Within DFT (r2SCAN), Au4Sn3Bi (Cmmm, No. 65) is found to have a bulk resistivity times mean free path along the axis where the product is largest of 9.01 ×10⁻¹⁶ Ω m².
GeBiTe2Se (C2, No. 5) (+0.5% biaxial strain in the (001) plane) was studied in DD-r²SCANH, where its calculated band gap equals 0.80 eV.